First-principles data

With r²SCAN+rVV10, we obtain for TiBaO$_{3}$ (Cmcm, no. 63) a unit-cell volume (40 atoms) of 528.4 Å³.

With HSE, we obtain for inverse Heusler GaCoFe$_{2}$ a unit-cell volume of 203.6 Å³ and a number of formula units Z of 4.

Calculations on La2SO6 (C2/c) with MACE-MPA-0 (machine-learned potential) yield a unit cell volume (36 atoms) of 502.2 Å³ and a volume per atom of 13.95 Å³.

With r²SCANh, we obtain for ordered Cd$_{0.125}$Zn$_{0.875}$O$_{2}$ (R$\bar{3}$, no. 148) a unit cell volume (hexagonal axes, 72 atoms) of 712.1 Å³.

Calculations on Cu$_{2}$CeSiGe (I4mm, no. 107) with GGA-PBE yield a volume of the unit cell of 170.5 Å³ and a number of atoms in the cell of 10.

With GGA-PBEsol, we obtain for ScLa$_{5}$O$_{9}$ (Cm, no. 8) a cell volume V of 464.9 Å³, a number of atoms in the cell of 30 and a volume per atom of 15.50 Å³.

Calculations on ordered Cd$_{0.5}$Zn$_{0.5}$Te (P$\bar{4}$m2, no. 115) with PBEsol+D3(BJ) yield a cell volume V of 118.7 Å³, a number of atoms in the cell of 4 and a volume per atom of 29.68 Å³.

Calculations on Cs2Li2ThO4 (C2/m) with r²SCAN yield a cell volume of 315.0 Å³ and a number of formula units Z of 2.

With r²SCAN, we obtain for CdAg$_{2}$SiTe$_{4}$ (I$\bar{4}$, no. 82) a volume of the unit cell of 505.9 Å³ and a number of formula units Z of 2.

With GGA-PBEsol, we obtain for W$_{2}$Ca$_{2}$N$_{5}$ (C2/m, no. 12) a volume of the unit cell of 259.5 Å³, a number of formula units Z of 2 and a volume per atom of 14.41 Å³.

With GGA-PBEsol, we obtain for MgRbN$_{3}$O$_{6}$ (R3, no. 146) a cell volume V (hexagonal axes, Z = 3) of 415.6 Å³.

Calculations on ZnPbSe$_{2}$ (P3m1, no. 156) with LDA yield a unit cell volume (8 atoms) of 197.6 Å³.

Calculations on Ti2MoNi (P4/mmm) with GGA-PBEsol yield a unit-cell volume of 56.90 Å³ and a number of formula units Z of 1.

With LDA, we obtain for body-centered cubic Sr a unit cell volume (2 atoms) of 96.15 Å³.

Calculations on TiFeO$_{3}$ (C2/c, no. 15) with r²SCAN+U yield a conventional cell volume (40 atoms) of 432.0 Å³ and a volume per atom of 10.80 Å³.

Calculations on Ga$_{3}$Zn$_{5}$ (R$\bar{3}$m, no. 166) with GGA-PBEsol yield a cell volume V (hexagonal axes, 24 atoms) of 371.5 Å³.

Calculations on PbSnMo (Ima2, no. 46) with LDA yield a unit cell volume of 247.1 Å³ and a number of atoms in the cell of 12.

Calculations on PdPtSi (P4/nmm, no. 129) with GGA-PBEsol yield a conventional cell volume of 86.06 Å³, a number of formula units Z of 2 and a volume per atom of 14.34 Å³.

Calculations on Ni$_{2}$BaAs$_{2}$ (C2/m, no. 12) with GGA-PBEsol yield a volume of the conventional unit cell of 194.6 Å³ and a number of formula units Z of 2.

Calculations on columbite Nb$_{2}$MgO$_{6}$ with HSEsol yield a unit cell volume of 398.2 Å³, a number of formula units Z of 4 and a volume per atom of 11.06 Å³.

Calculations on InCs$_{3}$As$_{2}$ (Ibam, no. 72) with r²SCAN+rVV10 yield a unit cell volume of 945.1 Å³ and a number of atoms in the cell of 24.

Calculations on W$_{2}$TaTi$_{2}$C$_{5}$ (P6$_{3}$/mmc, no. 194) with r²SCAN yield a cell volume (20 atoms) of 208.4 Å³.

Calculations on Zr6O2N (Pnnm) with r²SCAN yield a unit cell volume (18 atoms) of 288.2 Å³.

Calculations on SnPdSe (P2$_{1}$3, no. 198) with r²SCAN yield a cell volume of 253.8 Å³ and a number of atoms in the cell of 12.

With r²SCAN, we obtain for SrBi4O8 (P-1) a unit cell volume of 240.1 Å³ and a number of formula units Z of 1.

With HISS, we obtain for MnGeF6 (P-1) a cell volume (Z = 1) of 111.1 Å³.

Calculations on InSb with GGA-PBEsol yield a unit-cell volume of 277.4 Å³ and a number of formula units Z of 4.

Calculations on Mg2ZnO3 (Cc) with GGA-PBEsol yield a cell volume of 284.8 Å³ and a number of atoms in the cell of 24.

With r²SCAN, we obtain for Mn (Fm-3m) a conventional cell volume (4 atoms) of 41.81 Å³.

With r²SCAN, we obtain for ZrCs$_{2}$F$_{4}$I$_{2}$ (P4/mmm, no. 123) a cell volume of 246.5 Å³ and a number of formula units Z of 1.

Calculations on CuLaTeSe (P3m1, no. 156) with r²SCAN+rVV10 yield a unit-cell volume of 111.7 Å³ and a number of formula units Z of 1.

With optB88-vdW, we obtain for PdPtTe2 (C2/m) a unit cell volume (Z = 2) of 184.9 Å³ and a volume per atom of 23.11 Å³.